Simulation summary

SrMg₃TiN₄ (space group #8), 300 K; r2SCAN meta-GGA; wavenumber below which modes carry 50% of the heat in a polycrystal with 100 nm grains 143 cm^-1; wavenumber below which modes carry 90% of the heat in a polycrystal with 100 nm grains 356 cm^-1
ZnMn₃Cr₈S₁₆ (space group #160), 300 K; r2SCAN meta-GGA; wavenumber below which modes carry 50% of the heat in a polycrystal with 100 nm grains 78 cm^-1; wavenumber below which modes carry 90% of the heat in a polycrystal with 100 nm grains 189 cm^-1
praseodymium vanadate (PrVO₄) (space group #141), 600 K; r2SCAN meta-GGA; wavenumber below which modes carry 50% of the heat in a polycrystal with 100 nm grains 70 cm^-1; wavenumber below which modes carry 90% of the heat in a polycrystal with 100 nm grains 257 cm^-1
LiSr₂CoN₂ (space group #136), 600 K; r2SCAN meta-GGA; wavenumber below which modes carry 50% of the heat in a polycrystal with 100 nm grains 79 cm^-1; wavenumber below which modes carry 90% of the heat in a polycrystal with 100 nm grains 147 cm^-1